Computed values

Task: estimate the r2SCAN0 result for GaTaF$_6$ (No. 225).
Answer: conventional cell volume (32 atoms) 748.5 Å³

Task: estimate the HSEsol result for vacancy-ordered double perovskite Cs$_2$HfBr$_6$.
Answer: conventional cell volume (Z = 4) 1287 Å³ and volume per atom 35.75 Å³

Task: estimate the r²SCAN result for ZrCoGe$_3$ (No. 65).
Answer: conventional cell volume 329.4 Å³, number of formula units Z 4 and volume per atom 16.47 Å³

Q: What does PW91 give for ZrW2 (Fd-3m)?
A: The conventional cell volume (Z = 8) is 450.6 Å³ and the volume per atom is 18.77 Å³.

Q: What does r²SCAN give for TaNbCN (No. 25)?
A: The conventional cell volume is 44.56 Å³ and the number of formula units Z is 1.

Q: What does mBEEF give for antiperovskite Mn$_3$ZnN?
A: The conventional cell volume is 61.54 Å³ and the number of atoms in the cell is 5.

Task: estimate the r²SCAN result for Zr$_4$V$_2$Ge$_5$ (No. 72).
Answer: conventional cell volume (44 atoms) 759.9 Å³

Task: estimate the r2SCAN+rVV10 result for Tl$_3$NbS$_4$ (No. 217).
Answer: conventional cell volume 445.4 Å³ and number of atoms in the cell 16

Q: What does r2SCAN+rVV10 give for CaAuScTe$_3$ (No. 63)?
A: The conventional cell volume (24 atoms) is 653.8 Å³.

Q: What does PET-OMAD-S (machine-learned potential) give for Al3P3N8 (R-3m)?
A: The conventional cell volume (hexagonal axes, 42 atoms) is 350.4 Å³.

Task: estimate the revTPSS result for SbInS$_3$ (No. 161).
Answer: conventional cell volume (hexagonal axes, Z = 6) 756.3 Å³

Q: What does r²SCAN give for CrCoPt2 (P4/mmm)?
A: The conventional cell volume is 55.76 Å³ and the number of formula units Z is 1.